Simulation summary

HfTa3C2 (P3m1); G₀W₀@r²SCAN; G0W0 quasiparticle lifetime of electrons 2 eV above the Fermi level 9.9 fs; G0W0 electron inelastic mean free path at 2 eV 5.4 nm; G0W0 electron inelastic mean free path at 5 eV 0.83 nm; quasihole lifetime at 2 eV from one-shot GW 4.1 fs; inelastic mean free path (IMFP) of 2 eV holes from G₀W₀ 1.0 nm
La2RuIn (Amm2); r2SCAN; In 5s orbital occupancy per atom 1.2; mean energy of the filled indium 5s states measured from the Fermi level -5.61 eV; In 5p orbital occupancy per atom 2.1; mean energy of the filled indium 5p states measured from the Fermi level -1.67 eV
AgCu$_2$AsS$_4$ (I-42m); r2SCAN; effective e$_{33}$ along the optimum direction 0.21 C/m²; maximum longitudinal piezoelectric coefficient d$_{33}$* 3.2 pC/N; maximum piezoelectric strain constant in shear 7.2 pC/N; magnitude of the hydrostatic piezoelectric strain constant 0.0 pC/N; piezoelectric voltage constant g$_{33}$ maximized over crystal orientation 25.4 mV m/N; maximum thickness-mode electromechanical coupling coefficient k_t² 0.3 %
Ti$_3$Co$_4$Ge$_2$Si$_2$ (Immm); r2SCAN; shear modulus G 104 GPa; Young's modulus (Y) 260 GPa; negative ratio of transverse to axial strain 0.25; ρ 6.70 g/cm³; hydrostatic bulk modulus 173 GPa; universal anisotropy index A^U 0.13
CoSbF$_6$ (R-3); r²SCAN+U+rVV10; maximum local magnetic moment 2.65 μB; net magnetization 0.00 T; energy advantage of parallel spin alignment over the best alternative arrangement -13 meV per magnetic atom
Ga7AlO12 (P-1), interstitial H, in the growth that favours it most; r²SCAN with HSE06 band edges; formation energy (charge +1, Fermi level at VBM) -2.08 eV; formation energy (charge -1, Fermi level at VBM) 6.35 eV
Mg$_2$CdZn$_2$Se$_5$ (Imm2); r²SCAN+rVV10; ratio of bulk to shear moduli (K/G) 2.83; speed of longitudinal sound waves 4.30 km s⁻¹; shear wave velocity 2.11 km s⁻¹; average sound velocity 2.37 km s⁻¹; T$_{Debye}$ 241 K; amorphous limit of the lattice thermal conductivity 0.55 W/mK
Ti$_2$NbPd$_8$ (C2/m); r2SCAN; plasma energy ħω_p 2.93 eV; root-mean-square Fermi velocity 3.28 ×10⁵ m/s; ρλ 20.7 ×10⁻¹⁶ Ω m²; ω$_p$,min 2.33 eV; maximum plasma frequency 3.32 eV; electrical resistivity times electron mean free path (ρ·λ) for transport along the best axis 14.8 ×10⁻¹⁶ Ω m²
LiSrZnF6 (P312), +1.5% biaxial strain in the (0001) plane; HISS; minimum optical phonon frequency ω$_{min}$ at the Γ point (imaginary modes negative) -1390 1/cm
YCrGa$_5$ (P4/mmm); r2SCAN; ΔE$_f$ -0.34 eV atom⁻¹
rubidium hexafluoroniobate(V) (R-3); r2SCAN (remark: without LO-TO splitting); highest-frequency Γ mode without LO–TO splitting 669 1/cm
CaYCuSe$_3$ (P2$_1$/m); r2SCAN; m$_e$* 0.50 m_0
spinel zinc manganese oxide; HSEsol; calculated bandgap 3.01 eV [lab value: band gap = 1.7 eV (spinel, p-type)]
CeTiGe (I4/mmm); r2SCAN; Ce local moment 1.16 μB; Ti local moment 1.08 μB; Ge local moment -0.10 μB
RaRhP (P2$_1$3); r2SCAN; square root of the Fermi-surface average of v_F² 4.12 10⁵ m/s; ω$_p$ (E ∥ a) 2.26 eV; intraband plasma frequency for b-axis polarisation 2.26 eV; ω$_p$,c 2.26 eV
β-tantalum heminitride, biaxial ε$_∥$ = -1.5%, (0001) plane; HSE06 (remark: doubtful); strain energy per atom 10.04 meV atom⁻¹